Computed values

Q: What does HSE06 + spin-orbit coupling give for the AlP/Al0.3125Ga0.6875P interface on a (001) GaP substrate?
A: The CBM of the second layer relative to the first layer is 0.427 eV, the VBM of the first layer relative to the second layer is -0.414 eV, the computed bandgap of the first layer is 2.20 eV and the computed bandgap of the second layer is 2.22 eV.

Q: What does HSE06 + spin-orbit coupling give for the Zn0.1875Mg0.8125S/Hg0.25Zn0.75S interface on a (110) Zn0.1875Mg0.8125S substrate?
A: The CBM of the second layer relative to the first layer is -1.047 eV, the VBM of the first layer relative to the second layer is -1.014 eV, the computed bandgap of the first layer is 4.224 eV and the computed bandgap of the second layer is 2.162 eV.

Task: estimate the HSE06 + spin-orbit coupling result for Si0.15625Ge0.84375/Si0.3125Ge0.6875 on Si0.25Ge0.75(001).
Answer: CBM of the second layer relative to the first layer -0.136 eV, VBM of the first layer relative to the second layer 0.138 eV, computed bandgap of the first layer 0.899 eV and computed bandgap of the second layer 0.902 eV

Task: estimate the HSE06 + spin-orbit coupling result for GaSb/Hg0.1875Cd0.8125Se on Hg0.1875Cd0.8125Se(110) (remark: this method failed a lab check: barrier for electrons).
Answer: CBM of the second layer relative to the first layer -0.762 eV

Q: What does a dielectric-dependent hybrid + spin-orbit coupling give for La0.5Y0.5Al0.75In0.25O3/LaGa0.5Sc0.5O3 on NaNbO3(001) (remark: this method failed a lab check: barrier for electrons)?
A: The CBM of the second layer relative to the first layer is -0.025 eV.

Task: estimate the a dielectric-dependent hybrid + spin-orbit coupling result for Sr0.5Pb0.5Sn0.75Ti0.25O3/KNbO3 on Sr0.5Pb0.5Sn0.75Ti0.25O3(001) (remark: this method failed a lab check: barrier for electrons).
Answer: CBM of the second layer relative to the first layer -1.715 eV

Q: What does HSE06 + spin-orbit coupling give for the In0.875Ga0.125As0.125P0.875/Al0.1875Ga0.8125As0.375P0.625 interface on a (001) GaAs substrate?
A: The CBM of the second layer relative to the first layer is 0.366 eV, the VBM of the first layer relative to the second layer is 0.0554 eV, the computed bandgap of the first layer is 1.33 eV and the computed bandgap of the second layer is 1.76 eV.

Q: What does HSE06 + spin-orbit coupling give for the GaAs/In0.5625Ga0.4375P interface on a (001) GaAs substrate?
A: The CBM of the second layer relative to the first layer is 0.102 eV, the VBM of the first layer relative to the second layer is 0.429 eV, the computed bandgap of the first layer is 1.304 eV and the computed bandgap of the second layer is 1.835 eV.

Q: What does HSE06 + spin-orbit coupling give for the Al0.375Ga0.625As0.75P0.25/In0.8125Al0.1875P interface on a (001) GaAs substrate?
A: The CBM of the second layer relative to the first layer is -0.209 eV, the VBM of the first layer relative to the second layer is 0.204 eV, the computed bandgap of the first layer is 1.878 eV and the computed bandgap of the second layer is 1.874 eV.

Task: estimate the HSE06 + spin-orbit coupling result for the In0.375Ga0.625P/AlAs interface on a (001) GaAs substrate.
Answer: CBM of the second layer relative to the first layer -0.105 eV, VBM of the first layer relative to the second layer 0.125 eV, computed bandgap of the first layer 1.951 eV and computed bandgap of the second layer 1.971 eV

Task: estimate the HSE06 + spin-orbit coupling result for the Zn0.125Cd0.875S0.625Te0.375/Cd0.875Mg0.125Se interface on a (001) Cd0.875Mg0.125Se substrate.
Answer: CBM of the second layer relative to the first layer -0.139 eV, VBM of the first layer relative to the second layer 0.443 eV, computed bandgap of the first layer 1.312 eV and computed bandgap of the second layer 1.616 eV

Task: estimate the HSE06 + spin-orbit coupling result for the Al0.8125Ga0.1875P/AlAs0.375P0.625 interface on a (110) Al0.8125Ga0.1875P substrate.
Answer: CBM of the second layer relative to the first layer -0.100 eV, VBM of the first layer relative to the second layer -0.246 eV, computed bandgap of the first layer 2.244 eV and computed bandgap of the second layer 1.897 eV

Task: estimate the HSE06 + spin-orbit coupling result for GaP0.25Sb0.75/InAs on InAs(001).
Answer: CBM of the second layer relative to the first layer -0.661 eV, VBM of the first layer relative to the second layer 0.518 eV, computed bandgap of the first layer 0.443 eV and computed bandgap of the second layer 0.300 eV

Q: What does HSE06 + spin-orbit coupling give for the Zn0.75Mg0.25Se/Ge interface on a (110) Ge substrate (remark: this method failed a lab check: barrier for electrons)?
A: The CBM of the second layer relative to the first layer is -0.119 eV.

Task: estimate the HSE06 + spin-orbit coupling result for the In0.625Ga0.375As/In0.75Ga0.25As interface on a (001) InP substrate.
Answer: CBM of the second layer relative to the first layer -0.055 eV, VBM of the first layer relative to the second layer -0.032 eV, computed bandgap of the first layer 0.536 eV and computed bandgap of the second layer 0.448 eV

Q: What does HSE06 + spin-orbit coupling give for the CdTe/Hg0.625Zn0.375Te interface on a (001) CdTe substrate?
A: The CBM of the second layer relative to the first layer is -0.605 eV, the VBM of the first layer relative to the second layer is -0.375 eV, the computed bandgap of the first layer is 1.266 eV and the computed bandgap of the second layer is 0.287 eV.